Ag2Cu2NpS4 (space group C2/m)
functional: r²SCAN
atomic volume: 19.2 Å3/atom

W2Mn4Al3C3 (space group C2/c)
functional: r²SCAN
maximum spin moment within an atomic sphere: 2.68 μB
min E(other magnetic orders) − min E(altermagnetic orders): -18 meV per magnetic atom